First-principles data

TiPdPt (Pnma) by r²SCAN → elastic stiffness C44 42.5 GPa, elastic stiffness C55 47.0 GPa, elastic stiffness C66 70.0 GPa
MnTiO3 (manganese titanate) (#161) by r2SCAN+U → elastic stiffness C11 319 GPa, elastic stiffness C12 146 GPa, elastic stiffness C13 105 GPa, elastic stiffness C33 231 GPa, elastic stiffness C44 66.4 GPa, elastic stiffness C14 16.2 GPa
Gd2NCl3 (Pbcn) by r²SCAN → elastic stiffness C11 106 GPa, elastic stiffness C12 45.5 GPa, elastic stiffness C13 39.2 GPa, elastic stiffness C22 109 GPa, elastic stiffness C23 26.5 GPa, elastic stiffness C33 133 GPa
alpha-copper molybdate by r²SCAN → elastic stiffness C11 153 GPa, elastic stiffness C12 59.3 GPa, elastic stiffness C13 46.3 GPa, elastic stiffness C22 74.8 GPa, elastic stiffness C23 32.1 GPa, elastic stiffness C33 60.0 GPa